DFT results

[LAK] BaCa2Zn2MgCd (space group R3m) (remark: doubtful: it includes the strain energy of another functional's geometry): heat of formation = -0.12 eV/atom
[r²SCAN] Ir5Rh4 (space group Immm): volume-normalised absorption cross-section of a small spherical particle in water over 400–700 nm = 6.5 μm²/μm³, volume-normalised absorption cross-section of a small spherical particle in water over 700–1350 nm = 1.7 μm²/μm³
[HSE06] TaVI6 (space group P-31m): largest magnitude of the magnetisation integrated over one V-centred atomic sphere = 2.56 μB, largest magnitude of the magnetisation integrated over one Ta-centred atomic sphere = 0.56 μB
[r²SCAN] AgKNpS3 (space group Cmcm): magnetic moment = 0.50 μB per atom
[HSE06+D3(BJ)] Pt3S3Se5V (space group Cm): computed band-gap energy = 0.00 eV
[r²SCAN] HgTa2 (space group I4/mmm): crystal density = 16.62 g/cm³, E_coh = 5.11 eV/atom, N(EF) = 1.023 per eV per atom
[HSE06+BSE] La2O6SnSr (space group R-3) (remark: doubtful): ground-state direct-exciton binding energy = 0.819 eV, energy of the first bright exciton = 5.109 eV, BSE refractive index at 589 nm = 2.004
[r²SCAN] YInO3 (space group Pnma): ratio of bulk modulus to shear modulus = 2.60, longitudinal elastic wave velocity (vl) = 6.21 km s⁻¹, transverse wave speed cT = 3.13 km s⁻¹, Debye-averaged speed of sound = 3.51 km s⁻¹, characteristic Debye temperature Θ = 446 K, glass limit of κ_lat = 1.3 W/m-K
[r²SCAN] CdLa2O6Pd (space group P21/c): non-SOC r2SCAN band gap = 1.74 eV
[r²SCAN] Zr2NbMoC4 (space group R3m): partial DOS of Zr 4d states at EF per eV and Zr atom = 0.21, partial DOS of Nb 4d states at EF per eV and Nb atom = 0.49, partial DOS of Mo 4d states at EF per eV and Mo atom = 0.65, partial DOS of C 2p states at EF per eV and C atom = 0.15
[r²SCAN] AgAuMg4Rh2 (space group R-3m): n(Rh 4d) per atom summed over filled states = 9.0, centroid of the occupied Rh 4d PDOS (EF = 0) = -2.02 eV, n(Ag 4d) per atom summed over filled states = 9.9, centroid of the occupied Ag 4d PDOS (EF = 0) = -5.60 eV, n(Au 5d) per atom summed over filled states = 9.8, centroid of the occupied Au 5d PDOS (EF = 0) = -5.38 eV
[RPA@PBEsol] MoNiPt2 (space group P4/mmm) (remark: doubtful: it includes the strain energy of another functional's geometry): heat of formation = -0.23 eV/atom
[r²SCAN] Cu2Lu2O5 (space group Pna21): energy above the convex hull = 33 meV/atom, E_coh = 5.86 eV/atom, crystal density = 8.24 g/cm³
[rev-vdW-DF2] GaPtS(100) surface (space group P21), 11.0 Å thick layer: valence band maximum below the vacuum level = 5.28 eV
[r²SCAN] FeSn3Zr5 (space group P63/mcm): Fe-projected spin moment magnitude from a calculation with spin-orbit coupling = 2.41 μB, net spin magnetic moment including spin–orbit interaction = 1.13 μB per formula unit
[r2SCAN+U+rVV10] Al2TiCl8 (space group P21/c): magnitude of CQ(Ti) = 34.3 MHz, highest-frequency Ti NQR line = 7.19 MHz